Computed values

[linear response in PBEsol] LaIrAsO (P4/nmm): electron-phonon coupling constant λ = 0.46